Simulation summary

Na2BaSi2O6 (P21) / DFT (r2SCAN) / vibrational entropy (50 K): 20 J/(mol K) / vibrational entropy (100 K): 65 J/(mol K) / vibrational entropy (200 K): 154 J/(mol K) / vibrational entropy (298 K): 227 J/(mol K) / vibrational entropy (600 K): 383 J/(mol K) / vibrational entropy (1000 K): 514 J/(mol K)
ScPd (Pm-3m) / DFT (r2SCAN) / vibrational entropy (50 K): 12.6 J/(mol K) / vibrational entropy (100 K): 32.6 J/(mol K) / vibrational entropy (200 K): 61.6 J/(mol K) / vibrational entropy (298 K): 80.2 J/(mol K) / vibrational entropy (600 K): 114.4 J/(mol K) / vibrational entropy (1000 K): 139.6 J/(mol K)
LaCoC₂ (Cc, #9) / DFT (r2SCAN) / vibrational entropy (50 K): 5.6 J/(mol K) / vibrational entropy (100 K): 22.8 J/(mol K) / vibrational entropy (200 K): 56.4 J/(mol K) / vibrational entropy (298 K): 84.0 J/(mol K) / vibrational entropy (600 K): 142.4 J/(mol K) / vibrational entropy (1000 K): 190.4 J/(mol K)
NaCuMnSe₂ (P3m1, #156) / DFT (r2SCAN) / vibrational entropy (50 K): 28.0 J/(mol K) / vibrational entropy (100 K): 76.5 J/(mol K) / vibrational entropy (200 K): 148.5 J/(mol K) / vibrational entropy (298 K): 195.5 J/(mol K) / vibrational entropy (600 K): 281.0 J/(mol K) / vibrational entropy (1000 K): 344.0 J/(mol K)
MgSi₂B₁₂ (Pnma, #62) / DFT (r2SCAN) / vibrational entropy (50 K): 2 J/(mol K) / vibrational entropy (100 K): 12 J/(mol K) / vibrational entropy (200 K): 58 J/(mol K) / vibrational entropy (298 K): 118 J/(mol K) / vibrational entropy (600 K): 297 J/(mol K) / vibrational entropy (1000 K): 465 J/(mol K)
B₆As (R3̄m, #166) / DFT (r2SCAN) / vibrational entropy (50 K): 0.7 J/(mol K) / vibrational entropy (100 K): 6.3 J/(mol K) / vibrational entropy (200 K): 28.0 J/(mol K) / vibrational entropy (298 K): 54.6 J/(mol K) / vibrational entropy (600 K): 135.1 J/(mol K) / vibrational entropy (1000 K): 212.8 J/(mol K)
M'-TbTaO₄ / DFT (r2SCAN) / vibrational entropy (50 K): 8.4 J/(mol K) / vibrational entropy (100 K): 31.2 J/(mol K) / vibrational entropy (200 K): 79.2 J/(mol K) / vibrational entropy (298 K): 120.0 J/(mol K) / vibrational entropy (600 K): 209.4 J/(mol K) / vibrational entropy (1000 K): 282.0 J/(mol K)
Mg₄CdS₅ (P3m1, #156) / DFT (r2SCAN) / vibrational entropy (50 K): 29 J/(mol K) / vibrational entropy (100 K): 84 J/(mol K) / vibrational entropy (200 K): 192 J/(mol K) / vibrational entropy (298 K): 276 J/(mol K) / vibrational entropy (600 K): 439 J/(mol K) / vibrational entropy (1000 K): 564 J/(mol K)
CaFe₂Si₄O₁₂ (C2, #5) / r2SCAN+U / vibrational entropy (50 K): 10 J/(mol K) / vibrational entropy (100 K): 51 J/(mol K) / vibrational entropy (200 K): 167 J/(mol K) / vibrational entropy (298 K): 276 J/(mol K) / vibrational entropy (600 K): 530 J/(mol K) / vibrational entropy (1000 K): 752 J/(mol K)
Fe6GaGe (P4/mmm) / DFT (r2SCAN) / vibrational entropy (50 K): 10.4 J/(mol K) / vibrational entropy (100 K): 55.2 J/(mol K) / vibrational entropy (200 K): 151.2 J/(mol K) / vibrational entropy (298 K): 220.8 J/(mol K) / vibrational entropy (600 K): 354.4 J/(mol K) / vibrational entropy (1000 K): 455.2 J/(mol K)
BaNd₂PtO₅ (P4/mbm, #127) / DFT (r2SCAN) / vibrational entropy (50 K): 24.3 J/(mol K) / vibrational entropy (100 K): 77.4 J/(mol K) / vibrational entropy (200 K): 171.9 J/(mol K) / vibrational entropy (298 K): 242.1 J/(mol K) / vibrational entropy (600 K): 384.3 J/(mol K) / vibrational entropy (1000 K): 495.9 J/(mol K)
Dy₂NiMnO₆ double perovskite / r2SCAN+U / vibrational entropy (50 K): 12 J/(mol K) / vibrational entropy (100 K): 45 J/(mol K) / vibrational entropy (200 K): 122 J/(mol K) / vibrational entropy (298 K): 191 J/(mol K) / vibrational entropy (600 K): 342 J/(mol K) / vibrational entropy (1000 K): 463 J/(mol K)
SrPtIn₂ (Cmcm, #63) / DFT (r2SCAN) / vibrational entropy (50 K): 29.6 J/(mol K) / vibrational entropy (100 K): 77.6 J/(mol K) / vibrational entropy (200 K): 140.0 J/(mol K) / vibrational entropy (298 K): 178.4 J/(mol K) / vibrational entropy (600 K): 247.6 J/(mol K) / vibrational entropy (1000 K): 298.4 J/(mol K)
Ti8GeSi7 (P-1) / DFT (r2SCAN) / vibrational entropy (50 K): 8 J/(mol K) / vibrational entropy (100 K): 61 J/(mol K) / vibrational entropy (200 K): 206 J/(mol K) / vibrational entropy (298 K): 331 J/(mol K) / vibrational entropy (600 K): 586 J/(mol K) / vibrational entropy (1000 K): 784 J/(mol K)
Y₅Mg₂₄ (I4̄3m, #217) / DFT (r2SCAN) / vibrational entropy (50 K): 78 J/(mol K) / vibrational entropy (100 K): 302 J/(mol K) / vibrational entropy (200 K): 687 J/(mol K) / vibrational entropy (298 K): 948 J/(mol K) / vibrational entropy (600 K): 1438 J/(mol K) / vibrational entropy (1000 K): 1804 J/(mol K)
AgAlSiSe₄ (I4̄, #82) / r2SCAN+rVV10 / vibrational entropy (50 K): 37.8 J/(mol K) / vibrational entropy (100 K): 93.8 J/(mol K) / vibrational entropy (200 K): 179.9 J/(mol K) / vibrational entropy (298 K): 240.8 J/(mol K) / vibrational entropy (600 K): 356.3 J/(mol K) / vibrational entropy (1000 K): 444.5 J/(mol K)